V2RhPt9 [P4/mmm] by DFT (r2SCAN) -> Fermi-level density of states 1.08 per eV per atom